Calculated properties

crystal	space group	functional	result
KCu2MnCl6	C2/c	r2SCAN+U+rVV10	energy above hull (E_hull) 95 meV/atom; N(E_F) 0.68 per eV per atom; bare electronic specific heat coefficient γ 16.1 mJ/(mol K²); mass per unit volume 2.90 g cm⁻³
IrLa3Ge3	C2/m	r²SCAN	energy above hull (E_hull) 30 meV/atom; cohesive energy E_c 5.29 eV per atom; N(E_F) 0.64 per eV per atom; bare electronic specific heat coefficient γ 10.57 mJ/(mol K²); mass per unit volume 7.92 g cm⁻³; formation energy with SOC -0.924 eV per atom
MnCr5Si2	P-4m2	r²SCAN	energy above hull (E_hull) 41 meV/atom; cohesive energy E_c 3.90 eV per atom; N(E_F) 0.64 per eV per atom; bare electronic specific heat coefficient γ 12.00 mJ/(mol K²); mass per unit volume 6.66 g cm⁻³
Nb2RuIr5	Pbam	r²SCAN	energy above hull (E_hull) 0.0 meV/atom; cohesive energy E_c 7.46 eV per atom; N(E_F) 0.48 per eV per atom; bare electronic specific heat coefficient γ 8.96 mJ/(mol K²); mass per unit volume 17.55 g cm⁻³; formation energy with SOC -0.613 eV per atom
AuFe2Sc5	I4/mcm	r²SCAN	energy above hull (E_hull) 89 meV/atom; cohesive energy E_c 4.35 eV per atom; N(E_F) 0.69 per eV per atom; bare electronic specific heat coefficient γ 12.96 mJ/(mol K²); mass per unit volume 5.58 g cm⁻³; formation energy with SOC -0.257 eV per atom
ZrPd5Ga2	I4/mmm	r²SCAN	energy above hull (E_hull) 24 meV/atom; cohesive energy E_c 4.71 eV per atom; N(E_F) 0.31 per eV per atom; bare electronic specific heat coefficient γ 5.84 mJ/(mol K²); mass per unit volume 10.41 g cm⁻³
PdNb2Ta2	I4/mmm	r²SCAN	energy above hull (E_hull) 70 meV/atom; cohesive energy E_c 6.68 eV per atom; N(E_F) 0.79 per eV per atom; bare electronic specific heat coefficient γ 9.30 mJ/(mol K²); mass per unit volume 12.51 g cm⁻³; formation energy with SOC -0.105 eV per atom
SnAu2Y5	I4/mcm	r²SCAN	energy above hull (E_hull) 27 meV/atom; cohesive energy E_c 4.61 eV per atom; N(E_F) 0.99 per eV per atom; bare electronic specific heat coefficient γ 18.72 mJ/(mol K²); mass per unit volume 7.45 g cm⁻³; formation energy with SOC -0.805 eV per atom
MgZr6Zn23	Fm-3m	r²SCAN	energy above hull (E_hull) 0.0 meV/atom; cohesive energy E_c 2.61 eV per atom; N(E_F) 0.25 per eV per atom; bare electronic specific heat coefficient γ 18.0 mJ/(mol K²); mass per unit volume 7.28 g cm⁻³
Pt2Ni5Co2	C2/m	r²SCAN	energy above hull (E_hull) 33 meV/atom; cohesive energy E_c 4.96 eV per atom; N(E_F) 0.94 per eV per atom; bare electronic specific heat coefficient γ 19.98 mJ/(mol K²); mass per unit volume 12.53 g cm⁻³; formation energy with SOC -0.056 eV per atom
AuIrBa2C	P4/mmm	r²SCAN	energy above hull (E_hull) 42 meV/atom; cohesive energy E_c 4.87 eV per atom; N(E_F) 0.48 per eV per atom; bare electronic specific heat coefficient γ 5.65 mJ/(mol K²); mass per unit volume 8.54 g cm⁻³; formation energy with SOC -0.411 eV per atom
GaMg4Ba2Si3	P-4m2	r²SCAN	energy above hull (E_hull) 55 meV/atom; cohesive energy E_c 3.12 eV per atom; N(E_F) 0.44 per eV per atom; bare electronic specific heat coefficient γ 10.3 mJ/(mol K²); mass per unit volume 3.55 g cm⁻³
Ag3Ba	Pmmn	r²SCAN	energy above hull (E_hull) 46 meV/atom; cohesive energy E_c 2.84 eV per atom; N(E_F) 0.38 per eV per atom; bare electronic specific heat coefficient γ 3.60 mJ/(mol K²); mass per unit volume 7.07 g cm⁻³
Ga2Ba3Sb4	C2/m	r2SCAN+rVV10	energy above hull (E_hull) 51 meV/atom; cohesive energy E_c 3.54 eV per atom; N(E_F) 0.15 per eV per atom; bare electronic specific heat coefficient γ 3.15 mJ/(mol K²); mass per unit volume 5.58 g cm⁻³; formation energy with SOC -0.884 eV per atom
Sr2ScTiO6	C2/m	r²SCAN	energy above hull (E_hull) 60 meV/atom; cohesive energy E_c 6.19 eV per atom; N(E_F) 0.37 per eV per atom; bare electronic specific heat coefficient γ 8.8 mJ/(mol K²); mass per unit volume 4.73 g cm⁻³
IrSr	P63/mmc	r2SCAN+rVV10	energy above hull (E_hull) 42 meV/atom; cohesive energy E_c 5.03 eV per atom; N(E_F) 0.73 per eV per atom; bare electronic specific heat coefficient γ 3.44 mJ/(mol K²); mass per unit volume 7.05 g cm⁻³; formation energy with SOC -0.255 eV per atom
YLa2SrSe4	P2/m	r2SCAN+rVV10	energy above hull (E_hull) 44 meV/atom; cohesive energy E_c 5.40 eV per atom; N(E_F) 0.48 per eV per atom; bare electronic specific heat coefficient γ 8.96 mJ/(mol K²); mass per unit volume 5.86 g cm⁻³
SnIr8La3	R3m	r²SCAN	energy above hull (E_hull) 83 meV/atom; cohesive energy E_c 6.55 eV per atom; N(E_F) 0.97 per eV per atom; bare electronic specific heat coefficient γ 27.5 mJ/(mol K²); mass per unit volume 15.3 g cm⁻³; formation energy with SOC -0.549 eV per atom
RuZr6Cl15	Im-3m	r2SCAN+rVV10	energy above hull (E_hull) 0.0 meV/atom; cohesive energy E_c 4.83 eV per atom; N(E_F) 0.41 per eV per atom; bare electronic specific heat coefficient γ 21.1 mJ/(mol K²); mass per unit volume 3.61 g cm⁻³
Sc2Au2Bi	P4/mbm	r²SCAN	energy above hull (E_hull) 157 meV/atom; cohesive energy E_c 4.14 eV per atom; N(E_F) 0.57 per eV per atom; bare electronic specific heat coefficient γ 6.70 mJ/(mol K²); mass per unit volume 10.73 g cm⁻³; formation energy with SOC -0.708 eV per atom
IrNiMg2	P4/mmm	r²SCAN	energy above hull (E_hull) 67 meV/atom; cohesive energy E_c 4.05 eV per atom; N(E_F) 0.37 per eV per atom; bare electronic specific heat coefficient γ 3.52 mJ/(mol K²); mass per unit volume 8.71 g cm⁻³; formation energy with SOC -0.233 eV per atom
CdPd5P	P4/mmm	r²SCAN	energy above hull (E_hull) 0.0 meV/atom; cohesive energy E_c 4.06 eV per atom; N(E_F) 0.30 per eV per atom; bare electronic specific heat coefficient γ 4.90 mJ/(mol K²); mass per unit volume 10.35 g cm⁻³
Co2Ni	Immm	r²SCAN	energy above hull (E_hull) 40 meV/atom; cohesive energy E_c 4.68 eV per atom; N(E_F) 1.06 per eV per atom; bare electronic specific heat coefficient γ 7.47 mJ/(mol K²); mass per unit volume 9.19 g cm⁻³
BaCuS2	P4/nmm	r²SCAN	energy above hull (E_hull) 0.0 meV/atom; cohesive energy E_c 4.32 eV per atom; N(E_F) 0.42 per eV per atom; bare electronic specific heat coefficient γ 3.96 mJ/(mol K²); mass per unit volume 4.85 g cm⁻³